Calculations on KAgThS₃ in No. 63 with r2SCAN+rVV10 yield a computed minimum direct band gap of 2.86 eV and a computed band gap including spin-orbit coupling of 2.81 eV. Calculations on holes in YCuOS in P4/nmm with HSE06 with spin–orbit coupling yield a Seebeck coefficient α for a doping density of 1e+18/cm³ at 900 K of 748 μV/K, a Seebeck coefficient α for a doping density of 1e+19/cm³ at 900 K of 550 μV/K, a Seebeck coefficient α for a doping density of 1e+20/cm³ at 900 K of 353 μV/K and a Seebeck coefficient α for a doping density of 1e+21/cm³ at 900 K of 167 μV/K. With r2SCAN, we obtain for the (103) surface of ScSn2 in I41/amd (ending in Sn over Sn, Sn and Sc) an average surface stress (f_xx + f_yy)/2 (positive in tension) of 1.5 N/m. With r2SCAN+rVV10, we obtain for non-crystalline (ZrO₂)₀.₅₇₁(Bi₂O₃)₀.₁₄₃(WO₃)₀.₂₈₆ (remark: a learned potential made the glass) an average Born effective charge of Bi of 4.27 e, an average Born effective charge of O of -2.42 e, an average Born effective charge of W of 5.85 e and an average Born effective charge of Zr of 5.25 e.